DFT results

crystal; symmetry; theory; remark; result
FrAg3O2; P-3m1; r2SCAN+rVV10; -; volume of the unit cell (6 atoms) 144.1 Å³
TiWNi2Zn2; P-3m1; HSE06; -; volume of the unit cell (6 atoms) 78.35 Å³
Ra2GeO4; I4/mmm; r2SCAN+D3(BJ); -; "volume of the unit cell 220.7 Å³; number of formula units Z 2; volume per atom 15.77 Å³"
Eu(BF4)2; C2/m; r²SCAN; -; "volume of the unit cell 253.2 Å³; number of atoms in the cell 22"
Sc2Hf5S13; R3; r2SCAN+rVV10; -; volume of the unit cell (hexagonal axes, 120 atoms) 2682 Å³
Cu2HgPbS2Se2; Fmm2; SevenNet-0 (machine-learned potential); -; "volume of the unit cell 787.5 Å³; number of atoms in the cell 32; volume per atom 24.61 Å³"
Cs2YAgBr6; Fm-3m; HSE06; -; "volume of the unit cell (Z = 4) 1454 Å³; volume per atom 36.35 Å³"
TiO(SeO4); Pnma; r²SCAN; -; volume of the unit cell (28 atoms) 417.8 Å³
PbHg2ZnTe4; P3m1; r²SCAN; -; "volume of the unit cell 289.6 Å³; number of formula units Z 1; volume per atom 36.21 Å³"
Pt12SiGe3; P-42m; HSE06; -; "volume of the unit cell 240.0 Å³; number of formula units Z 1"
InScAlN3; C2/m; PBEsol; -; "volume of the unit cell 256.9 Å³; number of formula units Z 4; volume per atom 10.71 Å³"
ZrAgCuAl; P4mm; PBEsol; -; "volume of the unit cell 64.54 Å³; number of atoms in the cell 4"
ScZrAu2Si2; P-6m2; r²SCAN; -; "volume of the unit cell 105.2 Å³; number of atoms in the cell 6"
CrTeBr; P3m1; r2SCAN+rVV10; -; volume of the unit cell (Z = 1) 79.77 Å³
Cd2Sc2O5; Pmn21; r²SCAN; -; volume of the unit cell (18 atoms) 234.2 Å³
HgZn4Se2Te3; R3m; LDA; -; "volume of the unit cell (hexagonal axes) 778.0 Å³; number of formula units Z 3"
B3AlP2Sb2; P3m1; MACE-MPA-0 (machine-learned potential); doubtful: it relaxed to a cell whose proportions differ from the given one's by over 8%; volume of the unit cell (8 atoms) 132.2 Å³
CaEuBr4; P2/m; r2SCAN+rVV10; -; "volume of the unit cell (Z = 1) 202.3 Å³; volume per atom 33.72 Å³"
SrNiF6; R-3; r²SCAN; -; "volume of the unit cell (hexagonal axes) 321.8 Å³; number of formula units Z 3"
CePt2Al3; P6/mmm; r²SCAN; -; "volume of the unit cell 108.3 Å³; number of formula units Z 1; volume per atom 18.05 Å³"
Al3GaP2As2; I4/mmm; vdW-DF3-opt2; -; "volume of the unit cell 281.7 Å³; number of formula units Z 2"
Nb4W2TaMo3; Amm2; PBE; -; "volume of the unit cell 338.6 Å³; number of formula units Z 2"
ZrNiSb; Pnma; r²SCAN; -; "volume of the unit cell 213.6 Å³; number of formula units Z 4"
praseodymium scandium oxide; Pnma; AM05; -; "volume of the unit cell 258.8 Å³; number of atoms in the cell 20"
ordered Mg0.8Zn0.2O; C2/c; HSE06; -; "volume of the unit cell (40 atoms) 374.8 Å³; volume per atom 9.370 Å³"
Cu3NiCr8S16; R3m; r²SCAN; -; "volume of the unit cell (hexagonal axes) 1425 Å³; number of formula units Z 3"
Ba3SrBi2S; Immm; r2SCAN+SOC; -; "volume of the unit cell 598.7 Å³; number of atoms in the cell 14"
K2MnV4O12; P21/c; r2SCAN+U; -; "volume of the unit cell 612.6 Å³; number of atoms in the cell 38; volume per atom 16.12 Å³"
Sc2InS; R-3m; r²SCAN; -; "volume of the unit cell (hexagonal axes) 250.9 Å³; number of atoms in the cell 12; volume per atom 20.91 Å³"
TiAl5Mo3Ni3; Cmm2; MACE-MPA-0 (machine-learned potential); -; "volume of the unit cell (24 atoms) 330.9 Å³; volume per atom 13.79 Å³"
GeSSe; Pm; r2SCAN+rVV10; -; volume of the unit cell (12 atoms) 256.3 Å³
ordered Sr0.5Ca0.5Ir2Ge2; Cmmm; r2SCAN+SOC; -; volume of the unit cell (20 atoms) 368.5 Å³